## rock-salt PbSe
HSE results
assured HSE06 hole DOS effective mass: 0.16 m_e

## Cr2Li5O10V3 [P-1]
r2SCAN+U results
mean Li Bader volume: 2.9 Å³
mean Cr Bader volume: 7.6 Å³
mean V Bader volume: 7.7 Å³
mean O Bader volume: 12.4 Å³

## wurtz-stannite Ag2MnS4Sn
r²SCAN results
V/N: 24 Å³/atom

## Ta2NbMoS8 [Pmm2]
r2SCAN+rVV10 results
magnitude of CQ(Mo): 3.91 MHz
highest ν_NQR(Mo): 1.17 MHz

## Hg2SeS [P21/m]
HSE06+D3(BJ) results
remark: doubtful
orientationally averaged effective hole mass (harmonic average): 0.696 m_e

## AuNi2W [I-4m2]
EAM (force field) results
elastic constant C11: 86.74 GPa
elastic constant C12: 232.4 GPa
elastic constant C13: 151.8 GPa
elastic constant C33: 263.1 GPa
elastic constant C44: 50.98 GPa

## MgN2Ti [Pnma]
GGA-PBEsol results
frequency of the lowest Γ-point optical mode (negative values denote imaginary frequencies): 123.7 cm-1
direction-averaged lattice contribution to the thermal conductivity at 300 K: 24.16 W/m·K
κl,avg (300 K, no isotope scattering): 24.62 W/m·K

## C4CaCr4(310) surface [I4/m]
r²SCAN results
workfunction: 4.0 eV

## IrPd2Zn3 [P4/mmm]
r²SCAN results
stiffness matrix element C11: 221 GPa
stiffness matrix element C12: 176 GPa
stiffness matrix element C13: 148 GPa
stiffness matrix element C33: 246 GPa
stiffness matrix element C44: 95.1 GPa
stiffness matrix element C66: 106 GPa

## As2CaHK3O8 [C2/m]
r²SCAN results
me*: 0.50 m_e

## La2PtSn2 [C2/m]
r²SCAN results
formation energy from the elements: -1.0 eV/atom

## BaH2(001) [Pnma]/Pd3P2S8(0001) [P-3m1]
r2SCAN+rVV10 with HSE06 band edges results
VBO (film relative to the substrate): 1.77 eV
CBO (film relative to the substrate): 3.13 eV

## AgSc4Zn3 [R-3m]
r²SCAN results
electric field gradient Vzz at Ag: -0.33 ×10²¹ V/m²
asymmetry parameter of the electric field gradient at Ag: 0.00

## LaScOx glass (La:Sc = 50:50)
r²SCAN results
remark: a learned potential made the glass
low-frequency dielectric constant: 23.7

## O8S2SrZn [P-3]
r²SCAN results
theoretical energy gap: 6.1 eV

## ScSi(111) [Cmcm] deposited on PbS(100) [Fm-3m]
r2SCAN+rVV10 results
shortest nearest-neighbor distance across the interface: 2.31 Å
interfacial dipole: 0.590 eV